tetragonal Al2 Ni1 Pt1 in P4/mmm; r2SCAN meta-GGA; interband ε2 at 0.5 eV 25; interband ε2 at 0.75 eV 24; interband ε2 at 1 eV 13; interband ε2 at 1.25 eV 6.1; interband ε2 at 1.5 eV 6.2; interband ε2 at 2 eV 8.0
monoclinic Ag2 Al1 Pd8 in C2/m; r2SCAN meta-GGA; interband ε2 at 3 eV 11; interband ε2 at 5 eV 5.1
hexagonal B1 Fe4 Hf1 in P6/mmm; r2SCAN meta-GGA; interband ε2 at 3 eV 16; interband ε2 at 5 eV 8.8
Pt2AuSi4 in R-3m; r2SCAN meta-GGA; interband ε2 at 3 eV 9.4; interband ε2 at 5 eV 8.6
orthorhombic Pd5 Pt1 Sn2 in Pbam; r2SCAN meta-GGA; interband ε2 at 3 eV 13; interband ε2 at 5 eV 6.3
tetragonal Ca2 In9 Sn1 in P4/mmm; r2SCAN meta-GGA; interband ε2 at 3 eV 7.4; interband ε2 at 5 eV 2.6
ScCuZn in P-6m2; r2SCAN meta-GGA; interband ε2 at 0.5 eV 106; interband ε2 at 0.75 eV 69; interband ε2 at 1 eV 29; interband ε2 at 1.25 eV 18; interband ε2 at 1.5 eV 22; interband ε2 at 2 eV 9.0
hexagonal Ni2 Rh3 Sr1 in P6/mmm; r2SCAN meta-GGA; interband ε2 at 0.5 eV 95; interband ε2 at 0.75 eV 66; interband ε2 at 1 eV 53; interband ε2 at 1.25 eV 45; interband ε2 at 1.5 eV 35; interband ε2 at 2 eV 24
Th2PtP2 in P63/mmc; r2SCAN meta-GGA; interband ε2 at 0.5 eV 34; interband ε2 at 0.75 eV 37; interband ε2 at 1 eV 31; interband ε2 at 1.25 eV 30; interband ε2 at 1.5 eV 23; interband ε2 at 2 eV 11
orthorhombic Au5 Y2 Zn5 in Pmmm; r2SCAN meta-GGA; interband ε2 at 3 eV 10; interband ε2 at 5 eV 7.6
Ba5InGa5 in P-6m2; r2SCAN meta-GGA; interband ε2 at 0.5 eV 18; interband ε2 at 0.75 eV 29; interband ε2 at 1 eV 29; interband ε2 at 1.25 eV 24; interband ε2 at 1.5 eV 21; interband ε2 at 2 eV 18
HfNiRhAu in Pmmm; r2SCAN meta-GGA; interband ε2 at 3 eV 30; interband ε2 at 5 eV 6.9
Mg4Rh3Cu in I4/mmm; r2SCAN meta-GGA; interband ε2 at 0.5 eV 33; interband ε2 at 0.75 eV 47; interband ε2 at 1 eV 34; interband ε2 at 1.25 eV 30; interband ε2 at 1.5 eV 24; interband ε2 at 2 eV 16
Hf2CBi in P63/mmc; r2SCAN meta-GGA; interband ε2 at 3 eV 10; interband ε2 at 5 eV 13
tetragonal Cu5 La1 Sc4 in P4/mmm; r2SCAN meta-GGA; interband ε2 at 0.5 eV 107; interband ε2 at 0.75 eV 44; interband ε2 at 1 eV 23; interband ε2 at 1.25 eV 11; interband ε2 at 1.5 eV 8.8; interband ε2 at 2 eV 8.3
tetragonal In2 Mg1 Zr9 in P4/mmm; r2SCAN meta-GGA; interband ε2 at 3 eV 16; interband ε2 at 5 eV 5.3
tetragonal As1 Ga1 Pd6 in P4/mmm; r2SCAN meta-GGA; interband ε2 at 0.5 eV 45; interband ε2 at 0.75 eV 40; interband ε2 at 1 eV 43; interband ε2 at 1.25 eV 58; interband ε2 at 1.5 eV 43; interband ε2 at 2 eV 39
orthorhombic B4 Ir1 Zr1 in Pbam; r2SCAN meta-GGA; interband ε2 at 0.5 eV 74; interband ε2 at 0.75 eV 55; interband ε2 at 1 eV 37; interband ε2 at 1.25 eV 32; interband ε2 at 1.5 eV 24; interband ε2 at 2 eV 16
hexagonal Cu3 Pd2 Sr1 in P6/mmm; r2SCAN meta-GGA; interband ε2 at 3 eV 10; interband ε2 at 5 eV 4.7
cubic Ag3 O4 Sr1 in Pm-3n; r2SCAN meta-GGA; interband ε2 at 3 eV 5.2; interband ε2 at 5 eV 4.7
SrAgAu2Ga2 in P-3m1; r2SCAN meta-GGA; interband ε2 at 0.5 eV 18; interband ε2 at 0.75 eV 15; interband ε2 at 1 eV 17; interband ε2 at 1.25 eV 22; interband ε2 at 1.5 eV 16; interband ε2 at 2 eV 14
rhombohedral Ca3 In1 Zn8 in R3m; r2SCAN meta-GGA; interband ε2 at 0.5 eV 145; interband ε2 at 0.75 eV 91; interband ε2 at 1 eV 59; interband ε2 at 1.25 eV 40; interband ε2 at 1.5 eV 36; interband ε2 at 2 eV 23
cubic Fe1 Rh1 Sn1 Ti1 in F-43m; r2SCAN meta-GGA; interband ε2 at 3 eV 17; interband ε2 at 5 eV 10
trigonal Ga2 Mg1 Pd2 Sr1 in P-3m1; r2SCAN meta-GGA; interband ε2 at 0.5 eV 27; interband ε2 at 0.75 eV 30; interband ε2 at 1 eV 28; interband ε2 at 1.25 eV 15; interband ε2 at 1.5 eV 12; interband ε2 at 2 eV 15